Calculated properties

We ran r2SCAN on orthorhombic La<sub>5</sub>YAl<sub>6</sub> intermetallic (space group Immm) and found that its Re(ε) at 633 nm is -5.2 and its imaginary part of the relative permittivity at 633 nm is 24.

We ran r2SCAN on hexagonal GaZr<sub>4</sub>C<sub>2</sub>S (space group P-6m2) and found that its Re(ε) at 633 nm is 2.0 and its imaginary part of the relative permittivity at 633 nm is 15.

We ran r2SCAN on tetragonal LaCoNiSi<sub>2</sub> (lanthanum cobalt nickel silicide) (space group I-4m2) and found that its Re(ε) at 633 nm is 1.4 and its imaginary part of the relative permittivity at 633 nm is 13.

When tetragonal Mn<sub>2</sub>Fe<sub>3</sub>Ge (manganese iron germanide) (space group I4<sub>1</sub>/amd) is calculated with r2SCAN, the Re(ε) at 633 nm is -3.0 and the imaginary part of the relative permittivity at 633 nm is 30.

We ran r²SCAN+rVV10 on orthorhombic Ca<sub>2</sub>LaSe<sub>3</sub> (calcium lanthanum selenide) (space group Immm) and found that its Re(ε) at 633 nm is 2.1 and its imaginary part of the relative permittivity at 633 nm is 1.6.

We ran r2SCAN on cubic ordered Ba<sub>0.5</sub>Ca<sub>0.5</sub>Pd<sub>2</sub> (space group F-43m) and found that its Re(ε) at 633 nm is 3.7 and its imaginary part of the relative permittivity at 633 nm is 27.

When monoclinic PdAu<sub>5</sub>Ga<sub>4</sub> intermetallic (space group C2/m) is calculated with r2SCAN, the Re(ε) at 633 nm is -13 and the imaginary part of the relative permittivity at 633 nm is 15.

When orthorhombic TiMo intermetallic (space group Imma) is calculated with r2SCAN, the Re(ε) at 633 nm is 2.8 and the imaginary part of the relative permittivity at 633 nm is 29.

We ran r2SCAN on MgIr2Ga2 (space group P4/mbm) and found that its Re(ε) at 633 nm is -0.14 and its imaginary part of the relative permittivity at 633 nm is 18.

When monoclinic Sr<sub>3</sub>Au<sub>2</sub>As<sub>4</sub> (strontium gold arsenide) (space group C2/m) is calculated with r²SCAN+rVV10, the Re(ε) at 633 nm is 8.9 and the imaginary part of the relative permittivity at 633 nm is 14.

When cubic YMgRh<sub>4</sub> intermetallic (space group F-43m) is calculated with r2SCAN, the Re(ε) at 633 nm is -13 and the imaginary part of the relative permittivity at 633 nm is 26.

When tetragonal Ta<sub>4</sub>NbRu<sub>3</sub> intermetallic (space group P4/mmm) is calculated with r2SCAN, the Re(ε) at 633 nm is 13 and the imaginary part of the relative permittivity at 633 nm is 44.